First-principles data

Calculations on ZnGa (R-3m) with PBEsol+SOC yield a unit cell volume (hexagonal axes) of 95.20 Å³, a number of atoms in the cell of 6 and a volume per atom of 15.87 Å³.

Calculations on μ-Mo6Co7 with r²SCAN (remark: doubtful) yield a cell volume V (hexagonal axes) of 500.6 Å³ and a number of formula units Z of 3.

Calculations on orthorhombic SO2 (#43) with PET-OMAD-S (machine-learned potential) yield a cell volume V of 534.1 Å³ and a number of atoms in the cell of 24.

Calculations on tetragonal Pt4Pd6LiCu (#139) with GGA-PBEsol yield a volume of the conventional unit cell (Z = 2) of 339.2 Å³.

With EAM (force field), we obtain for tetragonal MoFe2Pt3 (#123) a unit cell volume of 82.78 Å³, a number of atoms in the cell of 6 and a volume per atom of 13.80 Å³.

Calculations on Al2CrS4 (I4/m) with r2SCAN+rVV10 yield a volume of the unit cell (14 atoms) of 295.3 Å³.

Calculations on orthorhombic CaZn (#63) with r²SCAN yield a unit cell volume (8 atoms) of 209.5 Å³.

Calculations on monoclinic CaMgScWO6 (#8) with GGA-PBEsol yield a cell volume of 229.3 Å³, a number of formula units Z of 2 and a volume per atom of 11.46 Å³.

Calculations on monoclinic Ta3Ag2Au (#12) with r²SCAN yield a volume of the unit cell (12 atoms) of 207.2 Å³.

With GGA-PBE, we obtain for monoclinic BeSiN2 (#10) a cell volume of 61.44 Å³ and a number of atoms in the cell of 8.

Calculations on BaRuO4 (P21/c) with r²SCAN yield a volume of the unit cell (24 atoms) of 413.8 Å³.

Calculations on ScCr2Te4 (C2/m) with MACE-MPA-0 (machine-learned potential) yield a cell volume V of 373.3 Å³ and a number of atoms in the cell of 14.

Calculations on cubic InN with GGA-PBEsol yield a unit cell volume (8 atoms) of 123.5 Å³.

With GGA-PBEsol, we obtain for ZrNbFeCo3 (R3m) a unit cell volume (hexagonal axes, 18 atoms) of 230.6 Å³ and a volume per atom of 12.81 Å³.

With GGA-PBEsol, we obtain for AlGa2N3 (Cm) a unit-cell volume (Z = 4) of 265.6 Å³.

With GGA-PBEsol, we obtain for tetragonal Zn4S2SeTe (#82) a cell volume V of 351.7 Å³ and a number of atoms in the cell of 16.